Computed values

PBEsol gives tetragonal Ta2RuCu in No. 139 an elastic tensor component C13 of 192.3 GPa, an elastic tensor component C33 of 346.9 GPa, an elastic tensor component C44 of 111.3 GPa, a directionally averaged bare plasma frequency of 5.726 eV, an ab-plane unscreened plasma frequency of 5.826 eV and a Drude plasma energy ħω_p along the c axis of 5.518 eV.
LDA gives wurtzite boron phosphide (+2.4% biaxial strain in the (11-20) plane) an electron band mass of 0.34 mₑ. When unstrained BP (zincblende, F-43m) is measured, the electron mass is 0.67 m_e (300 K).